the GeO2 (100) (P42/mnm)/SnF4 (001) (I4/mmm) heterojunction was studied in r2SCAN+rVV10 with HSE06 band edges, where its valence band offset Ev(GeO2) − Ev(SnF4) equals 2.86 eV and its conduction band offset Ec(GeO2) − Ec(SnF4) equals 1.07 eV.

Within r2SCAN+rVV10 with HSE06 band edges, F-43m ZnSe(110) on Fd-3m Si(100), fit 2 is found to have a valence band offset Ev(ZnSe) − Ev(Si) of -0.942 eV and a conduction band offset Ec(ZnSe) − Ec(Si) of 0.284 eV. Measurements on the interface of Si with ZnSe find a valence band offset of 1.25 eV (Si's edge is the higher, amorphous Si on cleaved ZnSe, photoemission) and a conduction band offset of 0.22 eV (ZnSe's edge is the higher, amorphous Si on cleaved ZnSe, photoemission).

P42/mnm MnO2(100) on R3m CsGeI3(11-20) was studied in r2SCAN+rVV10 with HSE06 band edges, where its valence band offset Ev(MnO2) − Ev(CsGeI3) equals -2.01 eV and its conduction band offset Ec(MnO2) − Ec(CsGeI3) equals -1.30 eV.

Within r2SCAN+rVV10 with HSE06 band edges, the La2SiO5 (010) (P21/c)/Li2AgSb (110) (F-43m) heterojunction is found to have a valence band offset Ev(La2SiO5) − Ev(Li2AgSb) of -5.02 eV and a conduction band offset Ec(La2SiO5) − Ec(Li2AgSb) of 0.56 eV.

the NaBr (100) (Fm-3m)/SrO (100) (Fm-3m) heterojunction was studied in r2SCAN+rVV10 with HSE06 band edges, where its valence band offset Ev(NaBr) − Ev(SrO) equals -1.43 eV and its conduction band offset Ec(NaBr) − Ec(SrO) equals -0.863 eV.

Within r2SCAN+rVV10, F-43m AlP(100) on F-43m CuCl(100), fit 2 (remark: this method missed its lab check) is found to have a valence band offset Ev(AlP) − Ev(CuCl) of -1.10 eV and a conduction band offset Ec(AlP) − Ec(CuCl) of -0.12 eV.

the GdAlO3 (100) (Pnma)/K2SO4 (010) (Pnma) heterojunction was studied in r2SCAN+rVV10 with HSE06 band edges (remark: 4f levels left out), where its valence band offset Ev(GdAlO3) − Ev(K2SO4) equals 1.44 eV and its conduction band offset Ec(GdAlO3) − Ec(K2SO4) equals 0.695 eV.

Fm-3m CaF2(111) on P63/mmc BaAgSb(10-10) was studied in r2SCAN+rVV10 with HSE06 band edges, where its valence band offset Ev(CaF2) − Ev(BaAgSb) equals -6.50 eV and its conduction band offset Ec(CaF2) − Ec(BaAgSb) equals 2.64 eV.

the ScNiBi (110) (F-43m)/GaP (110) (F-43m) heterojunction was studied in r2SCAN+rVV10 with HSE06 band edges, where its valence band offset Ev(ScNiBi) − Ev(GaP) equals 1.11 eV and its conduction band offset Ec(ScNiBi) − Ec(GaP) equals -0.903 eV.

Within r2SCAN+rVV10 with HSE06 band edges, the CuBr (100) (F-43m)/La4Ti3O12 (10-14) (R-3) heterojunction is found to have a valence band offset Ev(CuBr) − Ev(La4Ti3O12) of 2.02 eV and a conduction band offset Ec(CuBr) − Ec(La4Ti3O12) of -0.29 eV.

the SiO2 (001) (I-42d)/PbS (100) (Fm-3m) heterojunction was studied in r2SCAN+rVV10 with HSE06 band edges, where its valence band offset Ev(SiO2) − Ev(PbS) equals -4.30 eV.

Within r2SCAN+rVV10 with HSE06 band edges, P63/mmc AgAlO2(10-10) on R-3m NaScO2(10-11) is found to have a valence band offset Ev(AgAlO2) − Ev(NaScO2) of 0.20 eV and a conduction band offset Ec(AgAlO2) − Ec(NaScO2) of -2.71 eV.